First-principles data

rhombohedral CaScMg2Pd4 (R-3m, no. 166) / r2SCAN meta-GGA / reflectance (450 nm) 46 % / reflectance (550 nm) 52 % / reflectance (633 nm) 58 % / reflectance (650 nm) 60 %
orthorhombic Lu3Pd2Ga9 (Immm, no. 71) / r2SCAN meta-GGA / reflectance (450 nm) 59 % / reflectance (550 nm) 62 % / reflectance (633 nm) 63 % / reflectance (650 nm) 63 %
monoclinic AuZnSb2 (Cm, no. 8) / r2SCAN meta-GGA / reflectance (450 nm) 60 % / reflectance (550 nm) 60 % / reflectance (633 nm) 62 % / reflectance (650 nm) 61 %
orthorhombic IrGe2 (Pnnm, no. 58) / r2SCAN meta-GGA / reflectance (450 nm) 40 % / reflectance (550 nm) 40 % / reflectance (633 nm) 39 % / reflectance (650 nm) 39 %
cubic Ti4Ru7Ge6 (Im-3m, no. 229) / r2SCAN meta-GGA / reflectance (450 nm) 57 % / reflectance (550 nm) 57 % / reflectance (633 nm) 58 % / reflectance (650 nm) 59 %
monoclinic La5Cu2Au5 (C2/m, no. 12) / r2SCAN meta-GGA / reflectance (450 nm) 43 % / reflectance (550 nm) 59 % / reflectance (633 nm) 65 % / reflectance (650 nm) 66 %
tetragonal FeRh5Ga2 (I4/mmm, no. 139) / r2SCAN meta-GGA / reflectance (450 nm) 65 % / reflectance (550 nm) 64 % / reflectance (633 nm) 64 % / reflectance (650 nm) 65 %
tetragonal CaMgPd5P2 (P4/mmm, no. 123) / r2SCAN meta-GGA / reflectance (450 nm) 57 % / reflectance (550 nm) 62 % / reflectance (633 nm) 67 % / reflectance (650 nm) 67 %
tetragonal Sr2Ag4Sn3Bi (P-4m2, no. 115) / r2SCAN meta-GGA / reflectance (450 nm) 47 % / reflectance (550 nm) 35 % / reflectance (633 nm) 53 % / reflectance (650 nm) 55 %
Y3Mg2AgAu3 (Amm2) / r2SCAN meta-GGA / reflectance (450 nm) 58 % / reflectance (550 nm) 62 % / reflectance (633 nm) 59 % / reflectance (650 nm) 58 %
cubic HfCoRhSn (F-43m, no. 216) / r2SCAN meta-GGA / reflectance (450 nm) 44 % / reflectance (550 nm) 57 % / reflectance (633 nm) 50 % / reflectance (650 nm) 49 %
orthorhombic Ca6Ag5Si (Cmmm, no. 65) / r2SCAN meta-GGA / reflectance (450 nm) 47 % / reflectance (550 nm) 63 % / reflectance (633 nm) 70 % / reflectance (650 nm) 70 %
orthorhombic Ti6PtC4 (Cmcm, no. 63) / r2SCAN meta-GGA / reflectance (450 nm) 48 % / reflectance (550 nm) 47 % / reflectance (633 nm) 45 % / reflectance (650 nm) 45 %
tetragonal YIrIn4Ga (P4/mmm, no. 123) / r2SCAN meta-GGA / reflectance (450 nm) 57 % / reflectance (550 nm) 59 % / reflectance (633 nm) 59 % / reflectance (650 nm) 59 %
RhIr (C2/m) / r2SCAN meta-GGA / reflectance (450 nm) 71 % / reflectance (550 nm) 74 % / reflectance (633 nm) 72 % / reflectance (650 nm) 72 %
hexagonal ScTiAl (P63/mmc, no. 194) / r2SCAN meta-GGA / reflectance (450 nm) 47 % / reflectance (550 nm) 54 % / reflectance (633 nm) 56 % / reflectance (650 nm) 56 %
hexagonal YScCTe (P63mc, no. 186) / r2SCAN meta-GGA / reflectance (450 nm) 29 % / reflectance (550 nm) 41 % / reflectance (633 nm) 37 % / reflectance (650 nm) 37 %
IrCu2Al4 (Cmmm) / r2SCAN meta-GGA / reflectance (450 nm) 52 % / reflectance (550 nm) 47 % / reflectance (633 nm) 45 % / reflectance (650 nm) 45 %
tetragonal MgTi4Rh5 (P4/mmm, no. 123) / r2SCAN meta-GGA / reflectance (450 nm) 48 % / reflectance (550 nm) 44 % / reflectance (633 nm) 45 % / reflectance (650 nm) 45 %
Ca5Mg2Ni2 (Cmce) / r2SCAN meta-GGA / reflectance (450 nm) 55 % / reflectance (550 nm) 57 % / reflectance (633 nm) 63 % / reflectance (650 nm) 63 %
tetragonal YTaCo2 (P4/mmm, no. 123) / r2SCAN meta-GGA / reflectance (450 nm) 49 % / reflectance (550 nm) 52 % / reflectance (633 nm) 51 % / reflectance (650 nm) 52 %
orthorhombic Rh4CuGa3 (Pmmm, no. 47) / r2SCAN meta-GGA / reflectance (450 nm) 50 % / reflectance (550 nm) 52 % / reflectance (633 nm) 54 % / reflectance (650 nm) 54 %
tetragonal Mg2Rh5B3 (P4/mbm, no. 127) / r2SCAN meta-GGA / reflectance (450 nm) 43 % / reflectance (550 nm) 46 % / reflectance (633 nm) 46 % / reflectance (650 nm) 46 %
tetragonal La2MgNi3Ge4 (P-4m2, no. 115) / r2SCAN meta-GGA / reflectance (450 nm) 42 % / reflectance (550 nm) 44 % / reflectance (633 nm) 44 % / reflectance (650 nm) 44 %